We ran r²SCAN with HSE06 band edges on Co on Li's site in Li5TaO5 (space group C2/m) (site 4i at 0.29 0 0.15, in the growth that favours it most) and found that its defect formation energy with EF halfway between the VBM and CBM is 0.73 eV.
When ScTiCu4ZnAl (space group P4/mmm) is calculated with r²SCAN, the shortest Cu–Al distance is 2.57 Å, the shortest Ti–Cu distance is 2.57 Å, the shortest Cu–Zn distance is 2.67 Å and the shortest Sc–Cu distance is 2.67 Å.
When Sc₄Pt₂Sn (space group #194) is calculated with r²SCAN, the plasma frequency is 2.14 eV, the rms electron group velocity at EF is 3.03 ×10⁵ m/s, the product of resistivity and mean free path is 35.7 ×10⁻¹⁶ Ω m², the ħω_p,min is 1.98 eV, the largest principal plasma frequency is 2.41 eV and the electrical resistivity times electron mean free path (ρ·λ) for transport along the best axis is 29.6 ×10⁻¹⁶ Ω m².
We ran r²SCAN + spin-orbit coupling on Co₂CuGa₃ (space group #123) and found that its m_orb(Co) for M ∥ c is 0.027 Bohr magnetons and its orbital magnetic moment of cobalt with spins along the a axis is 0.027 Bohr magnetons.